At the TASK level, the (11-20) face of SrMg2H6 (strontium magnesium hydride) (P-31m) (10.2 Å thick film) (remark: doubtful: the cells may differ in a second way, such as a distortion that only some of them made, so their differences needn't come from the stated change) shows a surface electron affinity of 0.94 eV.
According to r2SCAN+rVV10, TaC10N2H10Cl4 (C2/m) has an electrons per atom (filled shells, C 2p) of 2.5, a band centre from the valence band top (filled shells, C 2p) of -5.98 eV, an electrons per atom (filled shells, Cl 3p) of 5.4 and a band centre from the valence band top (filled shells, Cl 3p) of -4.11 eV.
At the DFT-r2SCAN level, Ca5VN5 (calcium vanadium nitride) (Pbcm) shows a nearest neighbours (V–N) of 1.80 Å and a nearest neighbours (Ca–N) of 2.35 Å.
According to DFT-HSE06, Ag6NbF12 (silver niobium fluoride) (R-3) has a calculated band gap of 0.00 eV.
According to DFT (LDA), Mg5HgSe4Te2 (P3m1) (remark: doubtful: it includes the strain energy of another functional's geometry) has a formation energy of -0.92 eV per atom.
At the r2SCAN+rVV10 level, h-BN (P63/mmc) (at 600 K) shows a lattice thermal conductivity (a) of 180 W/(m K), a lattice thermal conductivity (b) of 180 W/(m K) and a lattice thermal conductivity (c) of 3.7 W/(m K).
At the DFT-PBEsol level, Cu2HgSiSTe2Se (Cm) ([001], [010] shear strain component = +2.4%) shows a lowest optical phonon at the zone centre (negative if imaginary) of 23.01 cm⁻¹.
According to DFT-r2SCAN, intermetallic BaAgAu2Zn (I-4m2) has a states at the Fermi level of 0.46 per eV per atom.
According to DFT-r2SCAN, Sr2Cu2HfS5 (C2/m) (at 300 K) has a cubic forces at classical thermal displacements percent of harmonic of 22, a four phonon percent of heat carrying phonons scattering of 14 and a tunnelling percent of conductivity of 12.
According to hybrid HSE06, Reuss's bound at 300 K, Ti2Si2O7 (C2/m) has a Reuss bulk modulus at 300 K by HSE06 of 157.4 GPa.
At the DFT-HSE06 level, AgCuPO4 (I-4) shows a calculated least direct gap of 2.72 eV.
According to r2SCAN with HSE06 band edges, a substitutional dysprosium impurity at the silver site in Ag2GaAlO4 (silver gallium aluminum oxide) (P-3m1) (in equilibrium with the competing phases the host would decompose into) (remark: further charges may be stable) has a formation energy with Fermi level at valence band top (charge +2) of 2.66 eV, a formation energy with Fermi level at valence band top (charge +1) of 4.65 eV and a formation energy with Fermi level at valence band top (charge 0) of 7.00 eV.
At the DFT-HSE06 level, TaMo4CN4 (P3m1) shows a formation energy of -0.47 eV per atom.
According to DFT-PBEsol, a neutral sodium vacancy defect (6-fold site) in Na2CaP2O7 (P-1) (48 atoms per supercell, pure elements as reference) has a formation energy of 4.93 eV.
According to DFT-r2SCAN, TlAlF4 (thallium aluminum fluoride) (C2/c) has a lattice thermal conductivity along a at 300 K by the Boltzmann equation in r2SCAN of 0.96 W/(m K), a lattice thermal conductivity along b at 300 K by the Boltzmann equation in r2SCAN of 3.24 W/(m K), a lattice thermal conductivity along c at 300 K by the Boltzmann equation in r2SCAN of 3.49 W/(m K), a free path beyond which half of the heat is carried at 300 K by the Boltzmann equation in r2SCAN of 2.1 nm, a mean lattice thermal conductivity with one isotope of each element at 300 K by the Boltzmann equation in r2SCAN of 2.44 W/(m K) and a share of the heat-carrying phonons' scattering that is by four-phonon collisions at 300 K by the Boltzmann equation in r2SCAN of 21.1 %.
According to DFT-r2SCAN, Li3Y2ScS6 (lithium yttrium scandium sulfide) (C2/m) has an electron density of states mass of 1.2 m_e, an effective density of conduction states at 300 K of 3.3e+19 per cm³, a distance to the next conduction band of 0.43 eV, a hole mass of 0.96 m_e, a hole density of states mass of 2.8 m_e and an effective density of valence states at 300 K of 1.2e+20 per cm³.
According to RS-DDH, CsAuF6 (cesium gold fluoride) (R-3) has a calculated band gap of 7.31 eV.
According to DFT-r2SCAN, intermetallic BaSrMgZn (F-43m) has a reflectance (450 nm) of 49 %, a reflectance (550 nm) of 61 %, a reflectance (633 nm) of 57 % and a reflectance (650 nm) of 57 %.
At the DFT-r2SCAN level, Ti8CN7 (Fm-3m) shows a states at the Fermi level per eV per atom of its element (Ti 3d) of 0.64, a states at the Fermi level per eV per atom of its element (C 2p) of 0.085 and a states at the Fermi level per eV per atom of its element (N 2p) of 0.10.
According to DFT-r2SCAN, Co3GeSb5 (P2/m) has a resistivity times mean free path along worst axis of 452 ×10⁻¹⁶ Ω m² and a spin polarisation of current of 21 %.
According to r2SCAN+rVV10, chalcopyrite AgGaSe2 has an electrons per atom (filled shells, Ag 4d) of 9.8, a band centre from the valence band top (filled shells, Ag 4d) of -3.29 eV, an electrons per atom (filled shells, Ga 4s) of 1.0, a band centre from the valence band top (filled shells, Ga 4s) of -7.64 eV, an electrons per atom (filled shells, Ga 4p) of 1.7 and an electrons per atom (filled shells, Se 4p) of 4.6.
At the r2SCAN+rVV10 level, a neutral thallium vacancy defect in TlTaOBr2Cl2 (C2) (Tl-rich) shows a unrelaxed formation energy of 3.03 eV.
According to r2SCAN+rVV10, LiAg2CeCl8 (P2/m) has a magnetisation of 0.040 T.
According to DFT-HSE06, HgB2GeO6 (R-3) has a calculated smallest direct gap of 4.098 eV.
At the r2SCAN+U level, NiGaO3 (nickel gallium oxide) (P-1) (calculated at 600 K) shows a frequency below which heat is carried in 100 nm grains (50%) of 111 cm-1 and a frequency below which heat is carried in 100 nm grains (90%) of 278 cm-1.
According to DFT-r2SCAN, CuSnAs2 (I-42d) (remark: metallic, and in good metals electrons carry most of the heat) has a bulk over shear modulus of 4.56, a longitudinal sound speed of 3.90 km/s, a transverse sound speed of 1.61 km/s, a mean sound speed of 1.82 km/s, a Debye temperature of 188 K and a minimum lattice thermal conductivity of 0.48 W/(m K).
According to DFT (LDA), ZrTaSTe3 (P3m1) (remark: doubtful: it includes the strain energy of another functional's geometry) has a formation energy of -0.75 eV per atom.
According to r2SCAN+rVV10, MnSbSe2Br (Pnma) (calculated at 300 K) has a lattice thermal conductivity (a) of 0.89 W/(m K), a lattice thermal conductivity (b) of 1.6 W/(m K) and a lattice thermal conductivity (c) of 0.76 W/(m K).
According to r2SCAN+U, RbCe2Br8 (rubidium cerium bromide) (P-1) has a plasma frequency of 0.16 eV, a rms Fermi velocity of 0.19 ×10⁵ m/s, a resistivity times mean free path of 423 ×10⁻¹⁶ Ω m², a lowest plasma frequency of 0.03 eV, a highest plasma frequency of 0.23 eV and a resistivity times mean free path along best axis of 208 ×10⁻¹⁶ Ω m².
At the DFT-r2SCAN level, Sn2GeSi (P6_3mc) shows a lattice constant a of 4.257 Å and a lattice constant c of 14.28 Å.
At the DFT-HSE06 level, CrF2 (Pbca) (remark: without scattering by spins) shows a lattice thermal conductivity along a at 300 K by the Boltzmann equation in HSE06 of 8.77 W/(m K), a lattice thermal conductivity along b at 300 K by the Boltzmann equation in HSE06 of 1.49 W/(m K), a lattice thermal conductivity along c at 300 K by the Boltzmann equation in HSE06 of 6.28 W/(m K), a mean lattice thermal conductivity with one isotope of each element at 300 K by the Boltzmann equation in HSE06 of 5.53 W/(m K) and a lattice thermal conductivity in its best direction at 300 K by the Boltzmann equation in HSE06 of 8.77 W/(m K).
At the r2SCAN+rVV10 level, Cu2As4S3Cl2 (P21/m) shows an elastic constant (C44) of 12.3 GPa, an elastic constant (C55) of 11.4 GPa, an elastic constant (C66) of 11.2 GPa, an elastic constant (C15) of -1.9 GPa, an elastic constant (C25) of -2.0 GPa and an elastic constant (C35) of 1.7 GPa.